| Compound | Space group | Theory | Result |
|---|---|---|---|
| GaAlSb2 | R3m | DFT-PBEsol | unit cell volume (hexagonal axes) 347.6 Å³; number of formula units Z 3 |
| YMnC | P4/nmm | DFT-PBEsol | unit cell volume (Z = 2) 86.81 Å³; volume per atom 14.47 Å³ |
| IrRhZnGa | F-43m | DFT (LDA) | unit cell volume 209.1 Å³; number of formula units Z 4; volume per atom 13.07 Å³ |
| AgAl3Te5 | Cc | DFT-r2SCAN | unit cell volume (Z = 4) 1138 Å³ |
| NiAs | Fm-3m | revPBE | unit cell volume (8 atoms) 121.8 Å³ |
| Al6As5P | P31m | DFT-PBE | unit cell volume 276.3 Å³; number of formula units Z 1; volume per atom 23.03 Å³ |
| LiBaSeH | P4/nmm | MACE-MPA-0 (machine-learned potential) | unit cell volume (8 atoms) 190.6 Å³ |
| half-Heusler ScPtSb | - | DFT-PBEsol | unit cell volume (12 atoms) 250.8 Å³ |
| (H2O2)(Br2) | P21/c | r2SCAN+rVV10 | unit cell volume (Z = 2) 192.7 Å³ |
| YMo5 | P4/mmm | DFT-r2SCAN | unit cell volume 104.4 Å³; number of atoms in the cell 6; volume per atom 17.40 Å³ |
| L12 ZrAl3 | Pm-3m | DFT-PBEsol | unit cell volume (4 atoms) 67.37 Å³; volume per atom 16.84 Å³ |
| Nb6NiCu | I4/mmm | r2SCAN+rVV10 | unit cell volume (Z = 2) 258.7 Å³ |
| Zr3Si | P42/n | DFT-PBEsol | unit cell volume 639.4 Å³; number of atoms in the cell 32 |
| Zn3HgS3Te | Amm2 | DFT-PBEsol | unit cell volume 363.2 Å³; number of atoms in the cell 16 |
| ThZr2H7 | I41md | DFT-r2SCAN | unit cell volume (40 atoms) 386.4 Å³ |
| ordered AlP0.5As0.5 | P1 | SevenNet-0 (machine-learned potential) | unit cell volume (16 atoms) 353.7 Å³ |